DFT results

We ran r2SCAN+rVV10 on Au1 I6 Pa1 (No. 2) and found that its principal EFG component Vzz at the Pa site is 22.9 ×10²¹ V/m² and its Pa-site field-gradient asymmetry parameter is 0.30.
We ran r²SCAN on MgCu6Ga6 (Immm) and found that its principal EFG component Vzz at the Mg site is 0.26 ×10²¹ V/m², its Mg-site field-gradient asymmetry parameter is 0.75, its size of the Mg NMR quadrupolar coupling CQ is 1.24 MHz and its Mg NQR frequency ν_NQR (highest line) is 0.343 MHz.
When Ag1 Br6 Te1 Tl1 (No. 149) is calculated with r2SCAN+rVV10, the principal EFG component Vzz at the Br site is 36.5 ×10²¹ V/m², the Br-site field-gradient asymmetry parameter is 0.41, the size of the Br NMR quadrupolar coupling CQ is 272 MHz and the Br NQR frequency ν_NQR (highest line) is 140 MHz.
When As2 Ba1 Ce1 O8 (No. 147) is calculated with r²SCAN, the principal EFG component Vzz at the Ba site is -3.17 ×10²¹ V/m², the Ba-site field-gradient asymmetry parameter is 0.00, the size of the Ba NMR quadrupolar coupling CQ is 18.1 MHz, the Ba NQR frequency ν_NQR (highest line) is 9.06 MHz, the principal EFG component Vzz at the Ce site is -18.6 ×10²¹ V/m² and the Ce-site field-gradient asymmetry parameter is 0.00.
When Co2Ni5Ir (Immm) is calculated with r²SCAN, the principal EFG component Vzz at the Co site is -2.38 ×10²¹ V/m², the Co-site field-gradient asymmetry parameter is 0.56, the size of the Co NMR quadrupolar coupling CQ is 24.2 MHz and the Co NQR frequency ν_NQR (highest line) is 5.01 MHz.
We ran r2SCAN+rVV10 on Br5 Cl1 K2 Tc1 (No. 107) and found that its principal EFG component Vzz at the K site is 0.156 ×10²¹ V/m², its K-site field-gradient asymmetry parameter is 0.19, its size of the K NMR quadrupolar coupling CQ is 0.227 MHz, its K NQR frequency ν_NQR (highest line) is 0.114 MHz, its principal EFG component Vzz at the Tc site is -1.94 ×10²¹ V/m² and its Tc-site field-gradient asymmetry parameter is 0.02.
We ran r2SCAN+rVV10 on C4H6CuO6 (P21/c) and found that its principal EFG component Vzz at the Cu site is -14.7 ×10²¹ V/m², its Cu-site field-gradient asymmetry parameter is 0.35, its size of the Cu NMR quadrupolar coupling CQ is 78.3 MHz and its Cu NQR frequency ν_NQR (highest line) is 40.0 MHz.
We ran r2SCAN+U on Cu2MnCl6 (P21/c) and found that its principal EFG component Vzz at the Cu site is -15.5 ×10²¹ V/m², its Cu-site field-gradient asymmetry parameter is 0.03, its size of the Cu NMR quadrupolar coupling CQ is 82.6 MHz, its Cu NQR frequency ν_NQR (highest line) is 41.3 MHz, its principal EFG component Vzz at the Mn site is 6.67 ×10²¹ V/m² and its Mn-site field-gradient asymmetry parameter is 0.30.
We ran r2SCAN+U+rVV10 on Cl8 Cu1 Mn3 (No. 12) and found that its principal EFG component Vzz at the Cu site is 19.3 ×10²¹ V/m², its Cu-site field-gradient asymmetry parameter is 0.06, its size of the Cu NMR quadrupolar coupling CQ is 103 MHz and its Cu NQR frequency ν_NQR (highest line) is 51.5 MHz.
When Al5 Cu1 Ir1 Sr1 (No. 44) is calculated with r²SCAN, the principal EFG component Vzz at the Sr site is 6.76 ×10²¹ V/m², the Sr-site field-gradient asymmetry parameter is 0.21, the size of the Sr NMR quadrupolar coupling CQ is 49.8 MHz, the Sr NQR frequency ν_NQR (highest line) is 8.28 MHz, the principal EFG component Vzz at the Cu site is 1.08 ×10²¹ V/m² and the Cu-site field-gradient asymmetry parameter is 0.45.
We ran r²SCAN on SrCaGeS4 (P21/m) and found that its principal EFG component Vzz at the Sr site is -3.13 ×10²¹ V/m², its Sr-site field-gradient asymmetry parameter is 0.04, its size of the Sr NMR quadrupolar coupling CQ is 23.1 MHz, its Sr NQR frequency ν_NQR (highest line) is 3.84 MHz, its principal EFG component Vzz at the Ca site is 1.97 ×10²¹ V/m² and its Ca-site field-gradient asymmetry parameter is 0.83.
We ran r²SCAN on Nb5V (C2/m) and found that its principal EFG component Vzz at the V site is -0.57 ×10²¹ V/m², its V-site field-gradient asymmetry parameter is 0.63, its size of the V NMR quadrupolar coupling CQ is 0.719 MHz and its V NQR frequency ν_NQR (highest line) is 0.148 MHz.
When Ba1 Cu1 Rh1 (No. 187) is calculated with r²SCAN, the principal EFG component Vzz at the Ba site is -13.4 ×10²¹ V/m², the Ba-site field-gradient asymmetry parameter is 0.00, the size of the Ba NMR quadrupolar coupling CQ is 76.2 MHz, the Ba NQR frequency ν_NQR (highest line) is 38.1 MHz, the principal EFG component Vzz at the Rh site is -0.89 ×10²¹ V/m² and the Rh-site field-gradient asymmetry parameter is 0.00.
We ran r2SCAN+U+rVV10 on Cl6 Co1 Pt1 (No. 15) and found that its principal EFG component Vzz at the Co site is 8.69 ×10²¹ V/m², its Co-site field-gradient asymmetry parameter is 0.23, its size of the Co NMR quadrupolar coupling CQ is 88.2 MHz and its Co NQR frequency ν_NQR (highest line) is 18.8 MHz.
We ran r2SCAN+U on K2NpI4Cl2 (C2/m) and found that its principal EFG component Vzz at the K site is -1.05 ×10²¹ V/m², its K-site field-gradient asymmetry parameter is 0.00, its size of the K NMR quadrupolar coupling CQ is 1.53 MHz, its K NQR frequency ν_NQR (highest line) is 0.763 MHz, its principal EFG component Vzz at the I site is 13.1 ×10²¹ V/m² and its I-site field-gradient asymmetry parameter is 0.57.
When RbK2In3I6 (C2/m) is calculated with r2SCAN+rVV10, the principal EFG component Vzz at the Rb site is -0.76 ×10²¹ V/m², the Rb-site field-gradient asymmetry parameter is 0.66, the size of the Rb NMR quadrupolar coupling CQ is 2.47 MHz, the Rb NQR frequency ν_NQR (highest line) is 1.32 MHz, the principal EFG component Vzz at the K site is -0.27 ×10²¹ V/m² and the K-site field-gradient asymmetry parameter is 0.01.